First-principles data

indium (#166) by LDA → volume of the unit cell (hexagonal axes) 1093 Å³, number of atoms in the cell 36, volume per atom 30.35 Å³
tetragonal CrB (I41/amd) by r²SCAN → volume of the unit cell 131.5 Å³, number of atoms in the cell 16
CuIrIn4 (P4/mmm) by PBEsol → unit cell volume 124.7 Å³, number of atoms in the cell 6, volume per atom 20.78 Å³
SnGaBaH (#156) by LDA → unit cell volume 90.06 Å³, number of atoms in the cell 4
Ta2NiPd3Au2 (C222) by EAM (force field) (remark: doubtful: it relaxed to a cell whose proportions differ from the given one's by over 8%) → unit cell volume (Z = 2) 258.6 Å³
ZnFeSe2 (P-4m2) by rev-vdW-DF2 → unit cell volume (4 atoms) 84.58 Å³
Pu2SOCl2 (#115) by HSE06 → volume of the unit cell 132.5 Å³, number of atoms in the cell 6
Pd2PtCd (#123) by HSE06 → unit cell volume (4 atoms) 63.80 Å³
Ba2BC2N2(CN) (Imm2) by r²SCAN → unit cell volume (18 atoms) 355.5 Å³
Au4MgBa2Sb3 (#115) by r²SCAN+rVV10 → unit cell volume (10 atoms) 256.4 Å³
Pb2CGe (#156) by PBE → cell volume V (8 atoms) 207.6 Å³, volume per atom 25.95 Å³
ZnMgO2 (#166) by PET-MAD-S 1.6 (machine-learned potential) → unit cell volume (hexagonal axes, 12 atoms) 114.4 Å³
SnReSeTe3 (P3m1) by rev-vdW-DF2 → volume of the unit cell 162.8 Å³, number of formula units Z 1, volume per atom 27.14 Å³
AlCu2ScO4 (#164) by r²SCAN+D3(BJ)-ATM → cell volume V (8 atoms) 89.75 Å³
WTiSi (#62) by r²SCAN → volume of the conventional unit cell 182.0 Å³, number of formula units Z 4, volume per atom 15.17 Å³
AcYGeO5 (#15) by r²SCAN → cell volume (Z = 4) 489.9 Å³
Cr5NaC9Se8 (#12) by LDA → volume of the conventional unit cell 1463 Å³, number of atoms in the cell 92
Hf3Sc2YCN5 (#8) by PET-OMAD-S (machine-learned potential) → unit cell volume (24 atoms) 285.8 Å³
Ag4B4TeSSe6 (#1) by PBEsol → unit-cell volume 297.7 Å³, number of atoms in the cell 16, volume per atom 18.61 Å³
Y2Se3 (R-3m) by LDA → unit cell volume (hexagonal axes) 396.9 Å³, number of atoms in the cell 15
KCN (Pmmn) by vdW-DF-cx → unit cell volume 136.3 Å³, number of atoms in the cell 6
BiPdBa (#187) by r²SCAN → unit cell volume 95.34 Å³, number of formula units Z 1
hcp lead by PET-OMat-S (machine-learned potential) → unit cell volume (2 atoms) 64.88 Å³, volume per atom 32.44 Å³
MoTiSnS6 (#156) by r²SCAN+rVV10 → volume of the conventional unit cell 180.4 Å³, number of formula units Z 1, volume per atom 20.05 Å³